At the r²SCAN+U level, CrAlBi2O6 (R3) (evaluated at temperature T = 600 K) shows a phononic part of the thermal conductivity of 2.5 W m-1 K-1, a phonon thermal conductivity of the isotopically pure crystal of 2.5 W m-1 K-1, a phonon thermal conductivity for a grain size of 100 nm of 2.0 W m-1 K-1, a thermal diffusivity of the lattice of 0.73 mm²/s, a volumetric heat capacity at constant volume of 3.35 MJ/(m³ K) and a Cv-weighted anharmonic phonon linewidth as % of frequency of 7.9.
At the r²SCAN+U level, MoFe2O4 (C2/m) (evaluated at temperature T = 600 K) shows a κL,a of 8.4 W m-1 K-1, a b-axis lattice thermal conductivity of 8.7 W m-1 K-1 and a κL along c of 8.8 W m-1 K-1.
At the r²SCAN level, InGa2N3 (Cmc21) (at 600 K) shows a κL,a of 26 W m-1 K-1, a b-axis lattice thermal conductivity of 28 W m-1 K-1 and a κL along c of 29 W m-1 K-1.
According to r²SCAN+rVV10, Ca3Ba3As4P2 (P-62m) (evaluated at temperature T = 300 K) has a κL,a of 1.6 W m-1 K-1, a b-axis lattice thermal conductivity of 1.6 W m-1 K-1 and a κL along c of 1.4 W m-1 K-1.
According to r²SCAN, Ti3La4O12 (R-3) (evaluated at temperature T = 300 K) has a κL,a of 2.9 W m-1 K-1, a b-axis lattice thermal conductivity of 2.9 W m-1 K-1 and a κL along c of 2.6 W m-1 K-1.
At the r²SCAN level, rhombohedral AlF3 (evaluated at temperature T = 600 K) shows a phononic part of the thermal conductivity of 10 W m-1 K-1, a phonon thermal conductivity of the isotopically pure crystal of 10 W m-1 K-1, a phonon thermal conductivity for a grain size of 100 nm of 9.0 W m-1 K-1, a thermal diffusivity of the lattice of 2.8 mm²/s, a volumetric heat capacity at constant volume of 3.54 MJ/(m³ K) and a Cv-weighted anharmonic phonon linewidth as % of frequency of 2.5.
According to r²SCAN+rVV10, Dy(OH)2Cl (P21/m) (at 300 K) has a phononic part of the thermal conductivity of 4.9 W m-1 K-1, a phonon thermal conductivity of the isotopically pure crystal of 5.0 W m-1 K-1, a phonon thermal conductivity for a grain size of 100 nm of 3.6 W m-1 K-1, a thermal diffusivity of the lattice of 2.1 mm²/s and a volumetric heat capacity at constant volume of 2.40 MJ/(m³ K).
At the r²SCAN level, Li2Si2O5 (Pbcn) (evaluated at temperature T = 300 K) shows a phononic part of the thermal conductivity of 8.5 W m-1 K-1, a phonon thermal conductivity of the isotopically pure crystal of 8.6 W m-1 K-1, a phonon thermal conductivity for a grain size of 100 nm of 5.3 W m-1 K-1, a thermal diffusivity of the lattice of 3.6 mm²/s, a volumetric heat capacity at constant volume of 2.38 MJ/(m³ K) and a Cv-weighted anharmonic phonon linewidth as % of frequency of 1.6.
At the r²SCAN+rVV10 level, InAlAs2 (R3m) (at 300 K) shows a κL,a of 27 W m-1 K-1, a b-axis lattice thermal conductivity of 27 W m-1 K-1 and a κL along c of 20 W m-1 K-1.
At the r²SCAN+rVV10 level, Cd2As3I (C2/c) (evaluated at temperature T = 300 K) shows a phononic part of the thermal conductivity of 1.6 W m-1 K-1, a phonon thermal conductivity of the isotopically pure crystal of 1.6 W m-1 K-1, a phonon thermal conductivity for a grain size of 100 nm of 1.0 W m-1 K-1, a thermal diffusivity of the lattice of 1.1 mm²/s, a volumetric heat capacity at constant volume of 1.49 MJ/(m³ K) and a Cv-weighted anharmonic phonon linewidth as % of frequency of 2.2.
According to r²SCAN+rVV10, ordered ZnTe0.5Se0.5 (Cm) (evaluated at temperature T = 300 K) has a κL,a of 10 W m-1 K-1, a b-axis lattice thermal conductivity of 11 W m-1 K-1 and a κL along c of 11 W m-1 K-1.
At the r²SCAN level, NbScO4 (C2/m) (evaluated at temperature T = 600 K) shows a phononic part of the thermal conductivity of 4.8 W m-1 K-1, a phonon thermal conductivity of the isotopically pure crystal of 4.8 W m-1 K-1, a phonon thermal conductivity for a grain size of 100 nm of 3.8 W m-1 K-1, a thermal diffusivity of the lattice of 1.7 mm²/s, a volumetric heat capacity at constant volume of 2.78 MJ/(m³ K) and a Cv-weighted anharmonic phonon linewidth as % of frequency of 4.9.
At the r²SCAN+rVV10 level, CsErS2 (R-3m) (at 600 K) shows a phononic part of the thermal conductivity of 1.9 W m-1 K-1, a phonon thermal conductivity of the isotopically pure crystal of 1.9 W m-1 K-1, a phonon thermal conductivity for a grain size of 100 nm of 1.5 W m-1 K-1, a thermal diffusivity of the lattice of 1.3 mm²/s, a volumetric heat capacity at constant volume of 1.46 MJ/(m³ K) and a Cv-weighted anharmonic phonon linewidth as % of frequency of 3.9.
At the r²SCAN+U level, InScMn2O6 (R3) (evaluated at temperature T = 600 K) shows a κL,a of 4.0 W m-1 K-1, a b-axis lattice thermal conductivity of 4.0 W m-1 K-1 and a κL along c of 4.0 W m-1 K-1.
At the r²SCAN+rVV10 level, AgKTe (P63/mmc) (evaluated at temperature T = 300 K) shows a phononic part of the thermal conductivity of 1.4 W m-1 K-1, a phonon thermal conductivity of the isotopically pure crystal of 1.4 W m-1 K-1, a phonon thermal conductivity for a grain size of 100 nm of 1.0 W m-1 K-1, a thermal diffusivity of the lattice of 1.1 mm²/s, a volumetric heat capacity at constant volume of 1.32 MJ/(m³ K) and a Cv-weighted anharmonic phonon linewidth as % of frequency of 5.3.
According to r²SCAN, In3Cs (I-4m2) (evaluated at temperature T = 300 K) has a phononic part of the thermal conductivity of 0.54 W m-1 K-1, a phonon thermal conductivity of the isotopically pure crystal of 0.54 W m-1 K-1, a phonon thermal conductivity for a grain size of 100 nm of 0.44 W m-1 K-1, a thermal diffusivity of the lattice of 0.48 mm²/s, a volumetric heat capacity at constant volume of 1.14 MJ/(m³ K) and a Cv-weighted anharmonic phonon linewidth as % of frequency of 4.3.
According to r²SCAN, Na4P3 (Cmcm) (evaluated at temperature T = 300 K) (remark: metallic, and in good metals electrons carry most of the heat; the lattice part leaves out scattering by electrons, so may be too high) has a κL,a of 1.8 W m-1 K-1, a b-axis lattice thermal conductivity of 1.2 W m-1 K-1 and a κL along c of 1.2 W m-1 K-1.
At the r²SCAN level, FeMg2Na2H8 (Pbam) (evaluated at temperature T = 300 K) shows a phononic part of the thermal conductivity of 5.7 W m-1 K-1, a phonon thermal conductivity of the isotopically pure crystal of 5.7 W m-1 K-1, a phonon thermal conductivity for a grain size of 100 nm of 4.1 W m-1 K-1, a thermal diffusivity of the lattice of 2.6 mm²/s and a volumetric heat capacity at constant volume of 2.18 MJ/(m³ K).
At the r²SCAN+rVV10 level, InAgGeTe4 (I-4) (evaluated at temperature T = 300 K) shows a phononic part of the thermal conductivity of 2.2 W m-1 K-1, a phonon thermal conductivity of the isotopically pure crystal of 2.3 W m-1 K-1, a phonon thermal conductivity for a grain size of 100 nm of 1.4 W m-1 K-1, a thermal diffusivity of the lattice of 1.8 mm²/s, a volumetric heat capacity at constant volume of 1.25 MJ/(m³ K) and a Cv-weighted anharmonic phonon linewidth as % of frequency of 1.4.
According to r²SCAN, TcCs2F6 (P-3m1) (evaluated at temperature T = 300 K) has a phononic part of the thermal conductivity of 1.0 W m-1 K-1, a phonon thermal conductivity of the isotopically pure crystal of 1.0 W m-1 K-1, a phonon thermal conductivity for a grain size of 100 nm of 0.93 W m-1 K-1, a thermal diffusivity of the lattice of 0.53 mm²/s, a volumetric heat capacity at constant volume of 1.92 MJ/(m³ K) and a Cv-weighted anharmonic phonon linewidth as % of frequency of 7.5.
At the r²SCAN+U level, orthoferrite FeSmO3 (Pnma) (evaluated at temperature T = 600 K) shows a phononic part of the thermal conductivity of 3.2 W m-1 K-1, a phonon thermal conductivity of the isotopically pure crystal of 3.2 W m-1 K-1, a phonon thermal conductivity for a grain size of 100 nm of 2.5 W m-1 K-1, a thermal diffusivity of the lattice of 0.95 mm²/s, a volumetric heat capacity at constant volume of 3.34 MJ/(m³ K) and a Cv-weighted anharmonic phonon linewidth as % of frequency of 5.3.
According to r²SCAN, Y3InO6 (R-3) (at 600 K) has a κL,a of 6.1 W m-1 K-1, a b-axis lattice thermal conductivity of 6.1 W m-1 K-1 and a κL along c of 5.6 W m-1 K-1.
According to r²SCAN, CuLu3O6 (P-1) (evaluated at temperature T = 600 K) has a phononic part of the thermal conductivity of 3.8 W m-1 K-1, a phonon thermal conductivity of the isotopically pure crystal of 3.8 W m-1 K-1, a phonon thermal conductivity for a grain size of 100 nm of 2.6 W m-1 K-1, a thermal diffusivity of the lattice of 1.2 mm²/s, a volumetric heat capacity at constant volume of 3.19 MJ/(m³ K) and a Cv-weighted anharmonic phonon linewidth as % of frequency of 5.7.
According to r²SCAN+U, MoVSc2O6 (R3) (evaluated at temperature T = 600 K) has a κL,a of 6.3 W m-1 K-1, a b-axis lattice thermal conductivity of 6.3 W m-1 K-1 and a κL along c of 6.4 W m-1 K-1.
At the r²SCAN level, Nb3LiO8 (Cm) (evaluated at temperature T = 300 K) shows a κL,a of 2.5 W m-1 K-1, a b-axis lattice thermal conductivity of 5.3 W m-1 K-1 and a κL along c of 2.6 W m-1 K-1.
According to r²SCAN+rVV10, Hg3Cs2Ge2S8 (P-1) (evaluated at temperature T = 300 K) has a phononic part of the thermal conductivity of 0.44 W m-1 K-1, a phonon thermal conductivity of the isotopically pure crystal of 0.44 W m-1 K-1, a phonon thermal conductivity for a grain size of 100 nm of 0.38 W m-1 K-1, a thermal diffusivity of the lattice of 0.32 mm²/s, a volumetric heat capacity at constant volume of 1.37 MJ/(m³ K) and a Cv-weighted anharmonic phonon linewidth as % of frequency of 5.4.
At the r²SCAN level, CuSbO3F (P-1) (at 300 K) shows a κL,a of 8.5 W m-1 K-1, a b-axis lattice thermal conductivity of 6.8 W m-1 K-1 and a κL along c of 8.7 W m-1 K-1.
At the r²SCAN level, ZnCaOS (Pnma) (evaluated at temperature T = 300 K) shows a κL,a of 7.4 W m-1 K-1, a b-axis lattice thermal conductivity of 8.8 W m-1 K-1 and a κL along c of 6.1 W m-1 K-1.
According to r²SCAN, Ta2Sr3O8 (C2/c) (evaluated at temperature T = 600 K) has a phononic part of the thermal conductivity of 2.2 W m-1 K-1, a phonon thermal conductivity of the isotopically pure crystal of 2.2 W m-1 K-1, a phonon thermal conductivity for a grain size of 100 nm of 1.8 W m-1 K-1, a thermal diffusivity of the lattice of 0.88 mm²/s, a volumetric heat capacity at constant volume of 2.53 MJ/(m³ K) and a Cv-weighted anharmonic phonon linewidth as % of frequency of 5.4.
According to r²SCAN, BeZnO2 (I-42d) (evaluated at temperature T = 600 K) has a κL,a of 12 W m-1 K-1, a b-axis lattice thermal conductivity of 12 W m-1 K-1 and a κL along c of 9.8 W m-1 K-1.
At the r²SCAN+U level, MnGe2F6 (P21/c) (evaluated at temperature T = 300 K) shows a κL,a of 1.0 W m-1 K-1, a b-axis lattice thermal conductivity of 0.69 W m-1 K-1 and a κL along c of 1.4 W m-1 K-1.
According to r²SCAN+rVV10, CeLa3Na4S8 (R-3m) (evaluated at temperature T = 600 K) has a phononic part of the thermal conductivity of 1.7 W m-1 K-1, a phonon thermal conductivity of the isotopically pure crystal of 1.7 W m-1 K-1, a phonon thermal conductivity for a grain size of 100 nm of 1.4 W m-1 K-1, a thermal diffusivity of the lattice of 1.0 mm²/s, a volumetric heat capacity at constant volume of 1.63 MJ/(m³ K) and a Cv-weighted anharmonic phonon linewidth as % of frequency of 6.4.